Calculated properties

formula; symmetry; theory; result
Pd2Y2Si; C2/m, #12; PBEsol+DMFT; electronic specific-heat coefficient γ 6.875 mJ/(mol K²)
CsPbCo2Br8; R-3; r2SCAN+U+rVV10; "E_above_hull 85 meV atom⁻¹; total density of states (TDOS) at E_F 0.59 per eV per atom; bare electronic specific heat coefficient γ 16.6 mJ/(mol K²); mass density 4.70 g/cc; formation enthalpy with spin-orbit coupling -0.866 eV atom⁻¹"